{"compound": "WSi₂O₆", "space_group": "C2/c, #15", "system": "neutral missing oxygen atom, Wyckoff position 8f (0.14, 0.25, 0.21), in the O-rich limit", "method": "r2SCAN+U", "variation of the total magnetic moment [μ_B]": 0.0}
{"compound": "Cd₄ZnS₅", "space_group": "R3m, #160", "system": "neutral missing cadmium atom, 3a site (0, 0, 0.4), Cd-rich conditions", "method": "DFT-r2SCAN", "variation of the total magnetic moment [μ_B]": 0.0}